At the HSE06 + SOC level, p-type transport in Sr2ZnAsN (space group P2_1/m) shows a thermopower S with 1e+18 carriers/cm³ at 600 K of 536 μV K⁻¹, a thermopower S with 1e+19 carriers/cm³ at 600 K of 341 μV K⁻¹, a thermopower S with 1e+20 carriers/cm³ at 600 K of 163 μV K⁻¹ and a thermopower S with 1e+21 carriers/cm³ at 600 K of 32 μV K⁻¹. According to r²SCAN+rVV10, trigonal tripotassium sodium diselenate has a crystallographic density Dx of 3.29 g/cc, an E_compound − E_competing phases of -8 meV per atom and a cohesive energy per atom of 3.88 eV/atom. According to DFT (r2SCAN), spinel Co3Se4 (space group Fd-3m) has an electron effective mass m* of 1.10 mₑ. At the DFT (r2SCAN) level, Sr3Ag2Si4 (space group C2/m) shows a stiffness coefficient c44 of 42.6 GPa, a stiffness coefficient c55 of 45.6 GPa, a stiffness coefficient c66 of 40.7 GPa, a stiffness coefficient c15 of -9.8 GPa, a stiffness coefficient c25 of -8.9 GPa and a stiffness coefficient c35 of -16.5 GPa. At the DFT (r2SCAN) level, Mg2ZnIn2 (space group Amm2) shows a mean Mg Bader volume of 7.9 Å^3, a mean Zn Bader volume of 24.1 Å^3 and a mean In Bader volume of 33.5 Å^3. According to rVV10, SnCl3 (space group C2/m) (pressure: 2 GPa) (remark: doubtful: the cells may differ in a second way, such as a distortion that only some of them made, so their differences needn't come from the stated change; without LO-TO splitting) has a top zone-centre optical mode of 361 cm^-1. At the DFT (r2SCAN) level, K2Dy4Cu4S9 (space group C2/m) (remark: 4f levels left out) shows a theoretical smallest valence-to-conduction band separation at the same k-point of 1.19 eV. At the DFT (r2SCAN) level, Sc3Se4 (space group R-3m) shows an E_f of -1.87 eV/atom. According to DFT (r2SCAN), Ta2WCr (space group Fm-3m) has a Drude plasma energy ħΩ_p of 5.76 eV, a root-mean-square Fermi velocity of 4.79 ×10⁵ m/s and a ρλ of 7.85 ×10⁻¹⁶ Ω m². At the r²SCAN with HSE06 band edges level, the Cu interstitial (Cu_i) in boric oxide-II (growth conditions giving the lowest defect formation energy) (remark: further charges may be stable) shows a defect formation energy of the +2 charge state for EF at the valence band edge of -2.94 eV, a defect formation energy of the +1 charge state for EF at the valence band edge of -0.73 eV and a defect formation energy of the -1 charge state for EF at the valence band edge of 12.85 eV. According to r²SCAN+U, Cs4Ni3F10 (space group Cmce) has a ratio of bulk modulus to shear modulus of 2.24, a speed of sound (longitudinal) of 3.59 km/s, a transverse sound velocity of 1.90 km/s, a mean acoustic wave velocity of 2.12 km/s, a TD of 242 K and a κ_min of 0.60 W/(m·K). According to DFT (r2SCAN), Sc2Ga3Al3 (space group Pmmm) has a worst-axis ρ0λ of 13.9 ×10⁻¹⁶ Ω m². According to RPBE, LiCu2Sn (space group P6_3/mmc) (compare: mixture) has a RPBE equilibrium volume of 16.09 A^3/atom and a ΔEf (RPBE) of -0.174 eV/atom. According to DFT (r2SCAN), BiZnF5 (space group C2/c) has an average Bader charge of Bi of 2.29 e, an average Bader charge of Zn of 1.53 e and an average Bader charge of F of -0.76 e. At the DFT (r2SCAN) level, the (101) ThSiSe surface (space group I4/mmm) (Si-terminated, with Se beneath) shows a work function φ of 4.92 eV. According to r²SCAN+D4, Tb4Y6Te15 (space group C2/m) (element: Te) has a Te vacancy formation energy E_vac at the surface of 3.35 eV. According to DFT (r2SCAN), CaLaO(BO3) (space group Pnma) (at T = 300 K) has a median group speed of heat-conducting phonon modes of 2.5 km/s. According to r²SCAN+rVV10, the (201) Ca3MgTe4 surface (space group Cmmm) (Te-terminated, with Ca3MgTe2 beneath) has a mean of the two principal surface stresses (tension positive) of 0.8 N/m. At the DFT (r2SCAN) level, La3TaN4 (space group Pmn21) shows an average Bader charge of La of 1.56 e, an average Bader charge of Ta of 2.35 e and an average Bader charge of N of -1.76 e. At the r²SCAN+rVV10 level, CuAu(101) on TiO2(110) (brookite structure) (remark: this method failed a lab check: a work of adhesion's change between two substrates) shows an ideal work of separation of 0.680 J m-2, an interfacial work of adhesion (bounded above by 2γ of the metal) of 0.676 J m-2 and a contact angle (CA) of 121 °. According to DFT (r2SCAN), Ba3Ga2N4 (space group C2/c) has a shear modulus G of 37.0 GPa, an elastic modulus of 95.6 GPa, a lateral contraction ratio ν of 0.29, a crystallographic density Dx of 6.24 g/cc, a K of 76.0 GPa and a universal anisotropy index A^U of 0.85. In the lab, Ba3Ga2N4 (orthorhombic, Pnna) shows a density of 6.148 g/cm³ (calculated from X-ray cell). According to DFT (r2SCAN), DyPaO4 (space group I4_1/amd) has a shear modulus G of 90 GPa and an elastic modulus of 238 GPa. According to DFT (r2SCAN), SrZn2GaSi (space group Imm2) has a Drude plasma energy ħΩ_p of 4.55 eV, a root-mean-square Fermi velocity of 8.76 ×10⁵ m/s, a ρλ of 22.3 ×10⁻¹⁶ Ω m², a lowest Drude plasma frequency of 2.66 eV, a largest principal plasma frequency of 5.41 eV and a figure of merit ρλ along the optimal transport axis of 16.1 ×10⁻¹⁶ Ω m². According to DFT (r2SCAN), V12CrGe3 (space group Pmmm) has a Js of 0.058 T and a DOS spin polarization at EF of -16 %.